First-principles data

crystal	space group	functional	result
SnN2O6	P21/m	r2SCAN+rVV10	magnetic moment 0.0 μB per atom
SrFeF5	P21/c	r2SCAN+U	energy above hull 0.0 meV/atom; density 4.22 g/cm³